DFT results

crystal & space group & case & functional & remark & result \\
\hline
C$_{16}$H$_{20}$MnN$_{10}$O$_4$S$_2$ & P$\bar{1}$ & - & r2SCAN+rVV10 & - & E above hull 193 meV per atom; cohesive energy 4.75 eV atom⁻¹; crystallographic density D$_x$ 1.66 g/cm3 \\
Li$_6$Ag$_5$Zn & C2/m & - & r2SCAN meta-GGA & - & number of electrons in occupied 4d states per Ag atom 9.9; DOS-weighted average of E − E$_F$ over occupied Ag 4d states -4.94 eV; number of electrons in occupied 3d states per Zn atom 10; DOS-weighted average of E − E$_F$ over occupied Zn 3d states -7.39 eV \\
(001) Sr$_6$FeIr$_2$O$_{12}$ surface & C2/m & top layer 3 O, then 3 Sr & r2SCAN meta-GGA & - & γ$_{surf}$ 0.77 J/m^2 \\
Ti$_4$AlN$_2$ & Cmcm & - & isotropic Eliashberg theory in r2SCAN & - & superconducting T$_c$ within the isotropic approximation to Eliashberg theory 0.2 K \\
BaPu$_2$O$_4$ & Fd$\bar{3}$m & - & r2SCAN+U & - & Pu spin moment magnitude (with SOC) 4.26 Bohr magnetons; net spin moment with SOC 9.71 μB per formula unit \\
SmPS$_4$ & I4$_1$/acd & 300 K & r2SCAN meta-GGA & - & third- to second-order force ratio F$_3$/F$_2$ in percent at classical thermal displacements 16; Γ$_{4ph}$ as a percentage of Γ$_{total}$ for heat-carrying phonons 6; percentage contribution of tunneling to thermal conductivity 13 \\
La$_4$YAu$_5$ & P4/mmm & - & r2SCAN meta-GGA & - & G 21.3 GPa; modulus of elasticity in tension 58.3 GPa; Poisson's ratio ν 0.37; crystallographic density D$_x$ 10.4 g/cm3; bulk modulus under hydrostatic loading 75.4 GPa; universal elastic anisotropy (A$_U$) 0.03 \\
MgHf$_2$Zn$_2$ & P4/mbm & - & r2SCAN meta-GGA & - & 400–700 nm absorption cross section per volume of a sphere in water in the small-particle limit 19 μm²/μm³; 700–1350 nm absorption cross section per volume of a sphere in water in the small-particle limit 4.5 μm²/μm³ \\
La4Bi2AsSe & P2/m & - & r2SCAN+rVV10 & - & ω$_p$ 3.04 eV; RMS Fermi velocity 6.15 ×10⁵ m/s; product of electrical resistivity ρ and carrier mean free path λ 32.9 ×10⁻¹⁶ Ω m²; smallest intraband plasma frequency 2.98 eV; plasma frequency along the direction where it is highest 3.10 eV; best-axis ρλ 31.8 ×10⁻¹⁶ Ω m² \\
(11$\bar{2}$1) CaBi$_5$ surface & P$\bar{3}$m1 & - & r2SCAN meta-GGA & - & γ$_{surf}$ 0.15 J/m^2 \\
CoPt$_5$ & C2/m & - & r2SCAN meta-GGA & - & elastic constant C$_{11}$ 336 GPa; elastic constant C$_{12}$ 195 GPa; elastic constant C$_{13}$ 204 GPa; elastic constant C$_{22}$ 399 GPa; elastic constant C$_{23}$ 161 GPa; elastic constant C$_{33}$ 393 GPa \\
Ba$_2$Fe$_2$OS$_2$F$_2$ & I4/mmm & - & Boltzmann equation in r2SCAN & without scattering by spins & r2SCAN Boltzmann-transport lattice thermal conductivity anisotropy (highest/lowest direction) at 300 K 1.93; lowest principal lattice thermal conductivity at 300 K from the phonon Boltzmann equation with r2SCAN force constants 2.01 W/m-K; lattice thermal conductivity (κ$_{xx}$ + κ$_{yy}$ + κ$_{zz}$)/3 at 300 K in r2SCAN 3.26 W/m-K \\
Rb$_2$KNpO$_5$ & Immm & - & r2SCAN meta-GGA & - & main component V$_{zz}$ of the EFG tensor at Rb -8.11 ×10²¹ V/m²; quadrupole asymmetry parameter for rubidium 0.07; absolute value of the nuclear quadrupole coupling constant of rubidium 26.2 MHz; max. NQR freq. (Rb) 13.1 MHz; main component V$_{zz}$ of the EFG tensor at K 2.75 ×10²¹ V/m²; quadrupole asymmetry parameter for potassium 0.02 \\
Na$_4$Be$_4$As$_3$P & I4mm & - & DFT (PBEsol) & - & low-frequency dielectric constant 13.5 \\
ScPaS3 & Cmcm & - & r2SCAN meta-GGA & - & net spin moment 0.00 Bohr magnetons per atom \\
CsScS$_2$ & P6$_3$/mmc & - & r2SCANh & - & calculated E$_{gap}$ 2.69 eV \\